First-principles data

r2SCAN predicts that ZrNiB₄ (Pbam, orthorhombic) has an intraband plasma frequency of 2.98 eV, an rms electron group velocity at E_F of 3.29 ×10⁵ m/s, a ρ·λ of 19.8 ×10⁻¹⁶ Ω m², a minimum plasma energy ħω_p of 2.64 eV, a largest principal plasma frequency of 3.47 eV and a ρλ along the most favorable axis of 15.4 ×10⁻¹⁶ Ω m².

r²SCAN+rVV10 predicts that Ba₂Ca₂BiSbO (I4mm, tetragonal) has a 298 K rms displacement ⟨u_c²⟩^(1/2) of antimony atoms of 0.097 Å, a root-mean-square displacement of antimony perpendicular to the c axis at 298 K of 0.092 Å, a 298 K rms displacement ⟨u_c²⟩^(1/2) of oxygen atoms of 0.125 Å and a root-mean-square displacement of oxygen perpendicular to the c axis at 298 K of 0.097 Å.

r²SCAN+rVV10 gives indium phosphide (110) with a Ba₂ZnO₃(010) overlayer an interfacial work of separation of 0.572 J/m^2, a shortest distance across the interface of 2.07 Å and an interfacial dipole shift of -2.21 eV.

r²SCAN shifted to the HSE06 gap predicts that Mg₅MnSe₆ (C2/m, monoclinic) has a calculated blueshift of the absorption onset from the bandgap of 0.68 eV, a direct optical absorption onset E_onset at 10 μm⁻¹ of 3.83 eV, an optical absorption coefficient for vertical transitions at a wavelength of 589 nm of 0.00 per μm and a theoretical maximum power conversion efficiency of a 0.5 μm thick solar cell from direct absorption of 2.6 %.

r²SCAN+rVV10 predicts that the Mössbauer hyperfine parameters of 119Sn in La₃SnN₂ (Pmmn, orthorhombic) has a Sn Mössbauer isomer shift with respect to CaSnO₃ or SnO₂ of 2.08 mm/s, a Sn Mössbauer ΔE_Q of -1.98 mm/s, a V_zz at the Sn nucleus of 23.6 ×10²¹ V/m² and a (V_xx − V_yy)/V_zz at the Sn site of 0.26.

r²SCAN+rVV10 predicts that tin(100) in contact with C54-structured titanium disilicide (001) has an interfacial work of separation of 1.77 J/m^2, an adhesion work (no more than twice the surface energy of the metal) of 1.19 J/m^2, a contact angle θ of 0 ° and a vertical distance across the interface of 2.35 Å.

r²SCAN+rVV10 shifted to the HSE06 gap predicts that C7H8BrNO2 (P21/c) has a direct optical absorption onset E_onset at 1 μm⁻¹ of 4.19 eV, a calculated blueshift of the absorption onset from the bandgap of 0.30 eV, a direct optical absorption onset E_onset at 10 μm⁻¹ of 4.40 eV, an optical absorption coefficient for vertical transitions at a wavelength of 589 nm of 0.00 per μm and a theoretical maximum power conversion efficiency of a 0.5 μm thick solar cell from direct absorption of 0.0 %.

r²SCAN + SOC gives Hf2ZrNi4Sb4 (I-42m) (remark: The undoped crystal's own electrons and holes change the coefficient by 10 μV/K or more up to 10¹⁸ per cm³ at 600 K and up to 10¹⁹ at 900 K, and the second set's often at heavier doping and lower temperature too. Those values, of which some even have their sign reversed, hang on the gap, and on giving electrons and holes the same relaxation time. HSE06 gives these bands a gap of 0.87 eV) an intrinsic Seebeck coefficient at 600 K of -58 μV/K and an intrinsic Seebeck coefficient at 900 K of -118 μV/K.

HSE06 gives KAlGe3O8 (Cm) a calculated lowest direct bandgap of 5.11 eV and a calculated E_g (with SOC) of 5.11 eV.

r2SCAN gives YMgAu (P6̄2m, hexagonal) a bulk modulus B of 76 GPa.

r2SCAN gives Zn₂SnTa₂O₈ (C2/c, monoclinic) a V_zz at the Ta nucleus of -9.50 ×10²¹ V/m², a (V_xx − V_yy)/V_zz at the Ta site of 0.88, an unsigned quadrupole coupling constant (QCC) of Ta of 728 MHz and a maximum tantalum nuclear quadrupole resonance (NQR) frequency of 143 MHz.

r2SCAN predicts that the (101) surface of thorium monosilicide (Pnma, orthorhombic) (top layer Th, then Th) has a work function φ of 2.88 eV.

r2SCAN predicts that Sr₅Ca₄Mg (P4/mmm, tetragonal) has a Bader partial charge averaged over Sr sites of 0.90 e, a Bader partial charge averaged over Ca sites of -0.73 e and a Bader partial charge averaged over Mg sites of -1.55 e.

r2SCAN gives Sr₇CuTi₆Ir₂O₂₄ (Cm, monoclinic) a crystallographic density D_x of 6.03 g cm⁻³, an energy relative to competing phases of 50 meV per atom, a cohesive energy E_c of 6.06 eV/atom and a density of states at the Fermi level of 0.10 per eV per atom.

r2SCAN predicts that MoFe4Ni (F-43m) has a crystallographic density D_x of 8.67 g cm⁻³.

PBEsol gives CaNi₃B₂ (P6/mmm, hexagonal) a bulk modulus B of 184 GPa.

r2SCAN predicts that the (100) surface of BaIrIn₄ (Pmma, orthorhombic) (top layer In, then BaIrIn) has a work function φ of 3.72 eV.

HSE06 predicts that the magnesium–yttrium complex (MgHf–YZr) in HZO (Pc, monoclinic) (chemically ordered alloy) (remark: the host may rearrange around Mg_Hf(0)) has a binding energy E_b ((Mg_Hf-Y_Zr)[-1] formed from Mg_Hf[0] + Y_Zr[-1], isolated defects minus complex) of 0.35 eV.

PET-OMAD-S (machine-learned potential) predicts that NbPt₅Zn₂ (I4/mmm, tetragonal) has a lowest optical phonon frequency at Γ (imaginary shown as negative) of 83.70 cm-1.

r²SCAN+U predicts that SrCuCrF6 (P21) has a formation energy from the elements of -3.05 eV/atom.

r2SCAN predicts that CaAu₂InGa (P4/nmm, tetragonal) has a 450 nm reflectance of 61 %, a 550 nm reflectance of 75 %, a 633 nm reflectance of 73 % and a 650 nm reflectance of 73 %.

HSE06 gives CsPt₄O₈ (R3̄m, rhombohedral) (remark: the magnetic order is undecided) a magnetic energy difference ΔE = E_other − E_FM (lowest-energy other order) of 0.0 meV per magnetic atom.

r2SCAN predicts that Na₃MoO₄Cl (P4/nmm, tetragonal) (T = 300 K) has a κ_lat of 1.2 W m-1 K-1, a lattice thermal conductivity at a crystallite size of 100 nm of 1.1 W m-1 K-1, a phonon thermal diffusivity D_ph of 0.59 mm²/s and a volumetric specific heat at constant volume of 2.08 MJ/(m³ K).

r²SCAN+rVV10 shifted to the HSE06 gap gives NaLiHg₂Cl₆ (R3̄, rhombohedral) a direct optical absorption onset E_onset at 1 μm⁻¹ of 4.01 eV, a calculated blueshift of the absorption onset from the bandgap of 0.01 eV, a direct optical absorption onset E_onset at 10 μm⁻¹ of 4.40 eV, an optical absorption coefficient for vertical transitions at a wavelength of 589 nm of 0.00 per μm and a theoretical maximum power conversion efficiency of a 0.5 μm thick solar cell from direct absorption of 0.0 %.